Calculated properties

Within r2SCAN meta-GGA, ScPtB4 (space group Pbam) is found to have a scandium 3d density of states at the Fermi energy per eV per scandium atom of 0.58, a platinum 5d density of states at the Fermi energy per eV per platinum atom of 0.41 and a boron 2p density of states at the Fermi energy per eV per boron atom of 0.15. Ga2Ir2ScSr (space group P-3m1) was studied in DFT (PBEsol), where its enthalpy of formation equals -0.68 eV atom⁻¹. SnIn3Ti12 (space group Pmmm) was studied in r2SCAN meta-GGA, where its ρ × λ (worst axis) equals 19.4 ×10⁻¹⁶ Ω m² and its transport spin polarisation equals -12 %. Cu6TaZr2 (space group P6/mmm) was studied in r2SCAN meta-GGA, where its ρ × λ (worst axis) equals 17.1 ×10⁻¹⁶ Ω m². Within r2SCAN meta-GGA, Y3InO6 (space group R-3) is found to have a CBM shift per unit temperature at 300 K excluding lattice expansion of -0.31 meV/K, a CBM ZPR (fixed lattice) of -173 meV and a conduction band edge shift at 300 K (fixed lattice) of -221 meV. Within r2SCAN meta-GGA, TiGe2O6 (space group C2/c) (temperature: 300 K) is found to have a frequency at which the normalised accumulated lattice thermal conductivity reaches 50% of 77 cm^-1 and a frequency at which the normalised accumulated lattice thermal conductivity reaches 90% of 262 cm^-1. Al4Ga3CuSr2 (space group P-4m2) was studied in r2SCAN meta-GGA, where its volume-normalised absorption cross-section of a small spherical particle in water over 400–700 nm equals 10 μm²/μm³ and its volume-normalised absorption cross-section of a small spherical particle in water over 700–1350 nm equals 6.0 μm²/μm³. HfK2Cl2I4 (space group C2/m) (+1.2% uniaxial strain parallel to [001]) was studied in evGW@r²SCAN, where its calculated VBM–CBM gap equals 5.06 eV. Within r2SCAN meta-GGA, Pt2YO4 (space group I4_1/a) is found to have a nearest-neighbour Pt–O distance of 2.01 Å and a nearest-neighbour Y–O distance of 2.31 Å. Within DFT (PBEsol), Nb2Ti2Si3 (space group R-3m) is found to have an enthalpy of formation of -0.33 eV atom⁻¹. Within r2SCAN meta-GGA, MgBaRb2Sb2 (space group P-4m2) (remark: without LO-TO splitting) is found to have a maximum zone-center phonon frequency (no LO-TO splitting) of 166 cm^-1. HgPdAu6 (space group I4/mmm) was studied in r2SCAN meta-GGA, where its crystallographic density D_x equals 17.62 g/cm3, its mean nearest-neighbour distance equals 2.899 Å, its length of lattice vector a equals 4.099 Å, its lattice parameter c equals 16.70 Å and its average of the 12 shortest interatomic distances from the Hg site equals 2.917 Å. Within HSE06 hybrid DFT, SnCuP (space group P-6m2) is found to have a calculated VBM–CBM gap of 0.00 eV. Selenium-site fluorine in ZnAl2Se4 (zinc aluminum selenide) (space group I-4) (growth conditions giving the lowest defect formation energy) was studied in r²SCAN with HSE06 band edges (remark: further charges may be stable), where its defect formation energy ΔH_D,q (q = +1, E_F = E_V) equals -0.40 eV and its defect formation energy ΔH_D,q (q = -1, E_F = E_V) equals 4.45 eV. Ho2Rh3Ge5 (space group Ibam) was studied in r2SCAN meta-GGA, where its bare conduction-electron plasma energy E_p equals 2.71 eV, its smallest eigenvalue of the unscreened plasma frequency tensor equals 2.40 eV, its lowest plasmon excitation energy equals 17.33 eV, its percentage of solar radiation absorbed by an opaque slab equals 48 %, its T_lum (film thickness 10 nm) equals 30 % and its spectral extent of optical hyperbolicity equals 0.00 eV. Within r2SCAN meta-GGA, PtPd2Ti3 (space group P4/mmm) is found to have a Ti 3d orbital occupancy per atom of 2.8, an occupied Ti 3d band center relative to the Fermi level of -1.91 eV, a Pd 4d orbital occupancy per atom of 9.2, an occupied Pd 4d band center relative to the Fermi level of -3.81 eV, a Pt 5d orbital occupancy per atom of 8.9 and an occupied Pt 5d band center relative to the Fermi level of -4.26 eV. InAuLa2 (space group P4/mmm) was studied in r2SCAN meta-GGA, where its nearest-neighbour La–Au distance equals 3.26 Å and its nearest-neighbour La–In distance equals 3.44 Å. Fe2MgSbO6 (space group P1) was studied in r²SCAN+U, where its spontaneous magnetization equals 0.11 T. Sn3IrRu2Mg3 (space group P-62m) was studied in r2SCAN meta-GGA, where its magnitude of C_Q(Ru) equals 48.5 MHz, its highest NQR transition frequency for Ru equals 14.6 MHz, its V_zz at the Sn nucleus equals 12.0 ×10²¹ V/m² and its EFG asymmetry parameter η at the Sn site equals 0.14. nadorite (PbSbO2Cl) (temperature: 300 K) was studied in r2SCAN meta-GGA, where its median v_g of heat-carrying phonons along the κ_max direction equals 1.8 km s⁻¹ and its median lifetime of the phonons responsible for heat conduction along the easiest heat-flow direction equals 2.5 ps. Within r²SCAN+D3(BJ), C8H28F6N2O4V2 (space group P-1) (at p = 0.5 GPa) is found to have a V/N of 8.3 A^3/atom. Bi2Sr5Te2S6 (space group P-3m1) was studied in r²SCAN+rVV10, where its ratio of bulk to shear moduli (K/G) equals 1.61, its longitudinal acoustic velocity equals 3.85 km s⁻¹, its transverse sound velocity equals 2.24 km s⁻¹, its mean sound velocity v_m equals 2.49 km s⁻¹, its θ_D equals 241 K and its minimum lattice thermal conductivity κ_min equals 0.49 W/(m K). a CdW/a-ZrO2 gate stack was studied in r2SCAN meta-GGA (remark: a learned potential made the glass; this method failed a lab check: effective work function on HfO₂), where its effective work function (EWF) equals 3.958 eV. Within DFT (PBEsol), Nb9AsO25 (space group P4/n) (+1.5% uniaxial strain parallel to [110]) is found to have a directional harmonic mean hole mass ⟨1/m_h*⟩⁻¹ of 3.465 m_0, a total energy per atom referenced to zero strain of 1.929 meV atom⁻¹ and a stress along the uniaxial loading direction (positive for tension) of 3.069 GPa. W2CoLi2O8 (space group P-1) was studied in r²SCAN+U, where its incompressibility equals 121 GPa. Sulfur-site bromine in TlSbP2S6 (space group P2_1) (Wyckoff position 2a (0.33, 0.42, 0.0)) was studied in r²SCAN+rVV10 with HSE06 band edges, where its zero-phonon energy for electron capture at a centre of charge 0 equals 1.37 eV, its relaxation energy for electron capture in charge state 0 equals 0.98 eV, its average vibrational quantum for electron capture by a centre of charge 0 equals 21 meV, its lower limit on the Huang–Rhys factor for electron capture by a center of charge 0 equals 47.3 and its classical activation energy for non-radiative electron capture by a centre of charge 0 equals 0.04 eV. Within r²SCAN+rVV10, a-Hf0.9Ba0.1O1.9 (remark: a learned potential made the glass) is found to have a κ_min (Cahill-Pohl, 300 K) of 0.83 W/(m K), a Cahill–Pohl κ_min(T → ∞) of 0.91 W/(m K), a longitudinal speed of sound of 4.51 km s⁻¹ and a transverse elastic wave velocity of 2.34 km s⁻¹. Fd-3m ZrMo2(100) on P4/nmm WO3(001) was studied in r²SCAN+rVV10 with HSE06 band edges (remark: this method failed a lab check: a barrier's change between two metals on one substrate), where its n-SBH equals -0.91 eV and its p-SBH equals 2.57 eV. Within r2SCAN meta-GGA, Sn2CuPdSr (space group I-4m2) is found to have a Sn 5p orbital occupancy per atom of 3.2 and an occupied Sn 5p band center relative to the Fermi level of -2.63 eV. Within r2SCAN meta-GGA, the (0001) surface of Ti3CrS6 (space group R-3) (outermost layer Cr, subsurface 3 S and, on the other side, outermost layer 3 S, subsurface Ti) is found to have an average surface formation energy of 0.68 J m-2 and a tensile surface stress averaged over both faces and all in-plane directions of -0.5 N/m. Fe2Ca9N8 (space group C2/m) was studied in r2SCAN meta-GGA, where its nearest-neighbour Fe–N distance equals 1.71 Å and its nearest-neighbour Ca–N distance equals 2.30 Å. Within r2SCAN meta-GGA, Mg3S2O10H2 (space group P4_32_12) is found to have an average Bader charge of Mg of 1.78 e, an average Bader charge of H of 0.58 e, an average Bader charge of S of 4.15 e and an average Bader charge of O of -1.48 e.